Calculated properties

K2NbO2F3 in Pnma by DFT (r2SCAN) -> elastic constant (C11) 55.3 GPa, elastic constant (C12) 21.5 GPa, elastic constant (C13) 13.7 GPa, elastic constant (C22) 92.1 GPa, elastic constant (C23) 28.3 GPa, elastic constant (C33) 73.2 GPa
Hg3MgSe2Te2 in R3m by PET-OMat-S (machine-learned potential) -> lowest optical phonon at the zone centre (negative if imaginary) 17.01 cm⁻¹
In2HfI4Cl2 in C2/m by hybrid DFT (HSE06) -> calculated layer band gap 2.67 eV
Ca2YAu in P4mm by DFT (r2SCAN) -> permittivity at 633 nm (ε1) -10, permittivity at 633 nm (ε2) 8.2
Y2Cu4InGe3 in P-4m2 by DFT (r2SCAN) -> resistivity times mean free path along worst axis 26.5 ×10⁻¹⁶ Ω m²
SnZnSe2 in P63mc by rVV10 -> volume 27.8 Å³ per atom
Nb2Se(001)/Zr3N4(101) interface by r²SCAN+rVV10 -> shortest distance across 2.01 Å, interface dipole 0.32 eV
Tl6Fe3Br14 in P1 by r²SCAN+U+rVV10 -> magnetisation 0.062 T
HfTi3As4 in P3m1 by DFT (r2SCAN) -> unscreened plasma energy of free electrons 2.54 eV, least unscreened plasma energy over polarisations 1.93 eV, lowest plasmon 19.34 eV, sunlight absorbed by an opaque piece 47 %, daylight through a 10 nm film 31 %, width of hyperbolic range 0.00 eV
CoP2O6 in C2/c by r²SCAN+U shifted to the HSE06 gap -> refractive index at 589 nm (at 8° from c) 1.65, refractive index at 589 nm (along b) 1.68, refractive index at 589 nm (nearly perpendicular to the bc plane) 1.69
Mg17PtAl11 in Cm by DFT (r2SCAN) (remark: metallic, and in good metals electrons carry most of the heat) -> bulk over shear modulus 2.16, longitudinal sound speed 5.92 km/s, transverse sound speed 3.17 km/s, mean sound speed 3.54 km/s, Debye temperature 393 K, minimum lattice thermal conductivity 0.95 W/(m K)
Sr2Zn2SiN4 in C2/c by DFT (r2SCAN) -> net moment 0.00 μB per atom
B2AsP in P-4m2 by DFT (PBEsol) -> hole mass (harmonic mean over directions) 0.261 m_e, shear modulus (Hill average) 143.7 GPa, Young's modulus (Hill average) 329.3 GPa, elastic constant C11 361.1 GPa, elastic constant C12 26.38 GPa
BaGeSe2 in Pmc21 by r²SCAN+rVV10 -> electrons per atom (filled shells, Ba 5p) 6.0, band centre from the valence band top (filled shells, Ba 5p) -12.31 eV, electrons per atom (filled shells, Ge 4s) 1.7, band centre from the valence band top (filled shells, Ge 4s) -6.99 eV, electrons per atom (filled shells, Ge 4p) 2.2, electrons per atom (filled shells, Se 4p) 4.9
Ca2PtGa in P21/m by DFT (r2SCAN) -> states at Fermi level with spin-orbit coupling 0.66 per eV per atom
HfNi5 in Cmmm, +3% isotropic strain within the (100) plane by DFT (r2SCAN) -> volume 12.2 Å³ per atom
AlInO2 in I4mm, +2% uniaxial deformation along [110], cell otherwise fixed by DFT (PBEsol) -> static permittivity 10.4
SrNiF5 in P212121 by r²SCAN+U -> magnetisation 0.13 T
NaTi2Cl7 in P21/m by r²SCAN+U+rVV10 -> mean Bader basin volume (Na) 10.6 Å³, mean Bader basin volume (Ti) 9.5 Å³, mean Bader basin volume (Cl) 30.5 Å³
MnC18N5H16O4 in P-1, +3% uniaxial strain parallel to [001] by r²SCAN+rVV10 -> net moment 0.09 μB per atom
Rb3AcO3 in Imma by r²SCAN+rVV10 shifted to the HSE06 gap -> calculated onset above band gap 1.10 eV, onset of direct absorption at 10 per μm 4.04 eV, direct absorption at 589 nm 0.00 per μm, efficiency of an ideal solar cell 0.5 μm thick by direct absorption 6.5 %
a-Hf0.54Si0.25Al0.21OxNy (N/(N+O) = 0.3) by DFT (r2SCAN) (remark: a learned potential made the glass) -> static dielectric constant 15.365
Ba3La in Pm-3m by BEEF-vdW (remark: doubtful) -> density of states within about 0.2 eV of the Fermi level 2.004 states/eV per atom
Y2Ni3CuP4 in P-4m2 by DFT (r2SCAN) -> mean Bader charge (Y) 1.78 e, mean Bader charge (Ni) -0.14 e, mean Bader charge (Cu) 0.10 e, mean Bader charge (P) -0.81 e
ScGeS in P4/nmm by hybrid DFT (HSE06) -> lowest optical phonon at the zone centre (negative if imaginary) -76.11 cm⁻¹
cubic Cu3N, +2.4% (110) biaxial strain, out-of-plane dimension fixed by hybrid DFT (HSE06) -> lowest optical phonon at the zone centre (negative if imaginary) 102.7 cm⁻¹
Ni2Pt5Ge in Pbam by DFT (r2SCAN) -> energy of formation -0.21 eV per atom
SnSi8C(11-20) surface in R3m, 5.6 Å thin film by HISS (remark: doubtful) -> calculated band gap 0.36 eV
Sr2Cu2ZrS5 in C2/m by hybrid DFT (HSE06) -> calculated band gap 0.91 eV
MoGa5 in R-3c by DFT (r2SCAN) -> absorption of a small sphere in water (400 to 700 nm) 7.2 μm²/μm³, absorption of a small sphere in water (700 to 1350 nm) 3.8 μm²/μm³
AgSc5S8 in F-43m by DFT (r2SCAN) -> electron density of states mass 1.3 m_e, effective density of conduction states at 300 K 3.6e+19 per cm³, distance to the next conduction band 0.00 eV, hole mass 1.6 m_e, hole density of states mass 5.1 m_e, effective density of valence states at 300 K 2.9e+20 per cm³
KAuSe in P4/nmm by hybrid DFT (HSE06) -> calculated band gap 0.47 eV